DFT results

- CaMn2(P2O7)2 (P1): r2SCAN+U elastic constant (C11) 118 GPa, elastic constant (C12) 37.4 GPa, elastic constant (C13) 27.0 GPa, elastic constant (C22) 194 GPa, elastic constant (C23) 38.0 GPa, elastic constant (C33) 55.2 GPa
- Ag8SeF6 (R-3): r²SCAN hydrostatic bulk modulus 67.3 GPa
- Ti4Cr2Al3C3 (C2/c): r²SCAN volume 12.8 Å³ per atom
- Sc3Ru2Zn (P4/mmm): r²SCAN states at the Fermi level 0.63 per eV per atom
- Sc4NbGa3 (I4/mcm): r²SCAN electrons per atom (filled shells, Sc 3d) 1.8, band centre from the Fermi level (filled shells, Sc 3d) -1.38 eV, electrons per atom (filled shells, Nb 4d) 4.3, band centre from the Fermi level (filled shells, Nb 4d) -1.82 eV, electrons per atom (filled shells, Ga 4s) 1.2, band centre from the Fermi level (filled shells, Ga 4s) -6.47 eV
- Sr2RhH5 (I4mm): GGA-PBEsol calculated band gap 0.52 eV
- LaIr5 (P6/mmm): r2SCAN, from the Fermi surface mean plasma frequency 5.16 eV
- 2H-tungsten disulfide, Fe_i, in the growth regime where the defect forms most readily: r2SCAN+rVV10 with HSE06 band edges formation energy with Fermi level at valence band top (charge +1) 1.29 eV, formation energy with Fermi level at valence band top (charge 0) 2.17 eV, formation energy with Fermi level at valence band top (charge -1) 3.53 eV, formation energy with Fermi level at valence band top (charge -2) 5.00 eV
- CsRbHfF6 (P-31c): r²SCAN energy above hull 41 meV/atom, cohesive energy 5.12 eV/atom, density 4.09 g/cm³, formation energy with spin-orbit coupling -3.666 eV/atom
- BiMn2O6 (P-31m): r²SCAN bulk modulus 163 GPa
- MgTi5Pd6 (Immm): r²SCAN formation energy -0.55 eV per atom
- CaAgAl4 (Cmcm): r²SCAN unscreened plasma energy of free electrons 4.48 eV, least unscreened plasma energy over polarisations 3.36 eV, lowest plasmon 13.49 eV, plasmonic quality −ε1/ε2 at 633 nm 0.27, sunlight absorbed by an opaque piece 32 %, daylight through a 10 nm film 14 %
- ZrWV2C4 (C2/m): PET-OMat-S (machine-learned potential) (remark: without LO-TO splitting) highest zone-center phonon frequency 665 cm⁻¹
- Ca3Ni2 (R-3): r²SCAN calculated band gap 0.00 eV
- SrEuAu2Sb2 (P-3m1): r2SCAN+rVV10 site moments (Eu) 6.88 μB
- Tl2LaMnBr8 (P-1): r2SCAN+U+rVV10 mean electron effective mass 1.80 electron masses